DFT results

Y$_3$In$_3$TiSe$_8$ (yttrium indium titanium selenide) (No. 166) by r2SCAN+rVV10 -> formation energy -1.4 eV/atom
BaAg2Sn (R-3m), Sn 3d5/2 core level by HSE06 -> binding energy from the Fermi level 482.18 eV
NaPb2LaS4 (I4/mmm) by r2SCAN+rVV10 -> mean Bader charge (Na) 0.86 e, mean Bader charge (Pb) 1.04 e, mean Bader charge (La) 1.93 e, mean Bader charge (S) -1.22 e
ScHf$_2$Al$_3$C$_5$ (scandium hafnium aluminum carbide) (No. 194), nonmagnetic calculation by r2SCAN -> volume 12 Å³/atom